Tb<sub>2</sub>SnI<sub>2</sub> (R-3m); r2SCAN+rVV10 shifted to the HSE06 gap; long-wavelength refractive index: 3.80; optical permittivity ε<sub>opt</sub>: 14.4; optical constant n at 589 nm: 2.17; birefringence Δn at long wavelengths: 1.258; birefringence (λ = 589 nm): 1.826; direct absorption onset at α = 1 μm⁻¹: 0.75 eV
Cs2Zn3GeP4 (C222); r2SCAN+rVV10 shifted to the HSE06 gap; long-wavelength refractive index: 2.82; optical permittivity ε<sub>opt</sub>: 7.93; optical constant n at 589 nm: 3.11; birefringence Δn at long wavelengths: 0.298; birefringence (λ = 589 nm): 0.512; direct absorption onset at α = 1 μm⁻¹: 1.70 eV
Tl<sub>2</sub>P<sub>2</sub>S<sub>6</sub> (Immm); r2SCAN shifted to the HSE06 gap; long-wavelength refractive index: 2.36; optical permittivity ε<sub>opt</sub>: 5.58; optical constant n at 589 nm: 2.49; birefringence Δn at long wavelengths: 0.186; birefringence (λ = 589 nm): 0.213; direct absorption onset at α = 1 μm⁻¹: 2.98 eV
RbVF<sub>4</sub>·2H<sub>2</sub>O (C2/c); r2SCAN+U shifted to the HSE06 gap; long-wavelength refractive index: 1.46; optical permittivity ε<sub>opt</sub>: 2.13; optical constant n at 589 nm: 1.47; birefringence Δn at long wavelengths: 0.040; birefringence (λ = 589 nm): 0.042; V<sub>d</sub>: 75
hydromagnesite (Mg<sub>5</sub>(CO<sub>3</sub>)<sub>4</sub>(OH)<sub>2</sub>·4H<sub>2</sub>O); r2SCAN+rVV10 shifted to the HSE06 gap; long-wavelength refractive index: 1.54; optical permittivity ε<sub>opt</sub>: 2.36; optical constant n at 589 nm: 1.55; birefringence Δn at long wavelengths: 0.031; birefringence (λ = 589 nm): 0.033; V<sub>d</sub>: 75; vs measured: refractive index = 1.527 (hydromagnesite, single crystal, at 589 nm)
SnCl<sub>4</sub>·8H<sub>2</sub>O (C2/c); r2SCAN+rVV10 shifted to the HSE06 gap; long-wavelength refractive index: 1.59; optical permittivity ε<sub>opt</sub>: 2.52; optical constant n at 589 nm: 1.60; birefringence Δn at long wavelengths: 0.029; birefringence (λ = 589 nm): 0.031; V<sub>d</sub>: 47
Zn3AsICl2 (Pm); r2SCAN+rVV10 shifted to the HSE06 gap; long-wavelength refractive index: 2.18; optical permittivity ε<sub>opt</sub>: 4.77; optical constant n at 589 nm: 2.31; birefringence Δn at long wavelengths: 0.120; birefringence (λ = 589 nm): 0.178; direct absorption onset at α = 1 μm⁻¹: 2.62 eV
Pb<sub>2</sub>MnPuO<sub>6</sub> (C2/m); r2SCAN+U shifted to the HSE06 gap; long-wavelength refractive index: 2.38; optical permittivity ε<sub>opt</sub>: 5.65; optical constant n at 589 nm: 2.49; birefringence Δn at long wavelengths: 0.227; birefringence (λ = 589 nm): 0.258; V<sub>d</sub>: 13